Calculated properties

Ba2MgAu6Si in R-3m, rhombohedral
functional: r²SCAN
modulus of rigidity: 20.3 GPa
elastic modulus: 55.3 GPa
ν: 0.36
D_calc: 10.2 g/cc
B: 66.5 GPa
universal anisotropic index: 0.72

Y2SiS in R-3m, rhombohedral
functional: r2SCAN+rVV10
net magnetic moment μ: 0.00 Bohr magnetons per atom

Ra2NbF8 in Cm, monoclinic
functional: r²SCAN
minimum Nb–F interatomic distance: 1.98 angstrom
minimum Ra–F interatomic distance: 2.70 angstrom

Sn3ZnS4 in Pm-3m, cubic
functional: LDA
remark: without LO-TO splitting
highest-frequency Γ mode without LO–TO splitting: 156 cm^-1

CsRbIn2Br6 in Cm
functional: PBEsol
enthalpy of formation: -1.33 eV/atom

CaBi2Te4 in R-3m, rhombohedral
functional: r2SCAN+SOC
remark: The undoped crystal's own electrons and holes change the coefficient by 10 μV/K or more up to 10¹⁸ per cm³ at 300 K, up to 10¹⁹ at 600 K and up to 10²⁰ at 900 K, and the second set's often at heavier doping and lower temperature too. Those values, of which some even have their sign reversed, hang on the gap, and on giving electrons and holes the same relaxation time. r2SCAN usually makes a gap too narrow. HSE06 gives these bands a gap of 0.16 eV
intrinsic Seebeck coefficient at room temperature: -92 uV/K
intrinsic Seebeck coefficient at 600 K: -64 uV/K
intrinsic Seebeck coefficient at 900 K: -52 uV/K

amorphous HfSiO4, Ir on Hf's site, mean over sites
functional: r²SCAN
remark: the same calculation in HSE06 failed its lab check; a learned potential made the glass
(1+/0) defect level above the top of the valence band: 1.01 eV
acceptor ionization energy (0/1-): 1.82 eV
(1-/2-) defect level above the top of the valence band: 3.15 eV
(2-/3-) defect level above the top of the valence band: 3.62 eV
(1-/3-) defect level above the top of the valence band: 3.39 eV

Mg4Co in I4/m, tetragonal
functional: WC
V/N: 18.2 Å³/atom